DFT results

r2SCAN predicts that Cu1 O14 S2 Te2 Tm2 (P-1) (T = 300 K) has a frequency below which heat is carried (50%) of 46 cm-1 and a frequency below which heat is carried (90%) of 219 cm-1.
r2SCAN predicts that Ca2 Ni12 P7 (P-6) has a bulk modulus of 168 GPa.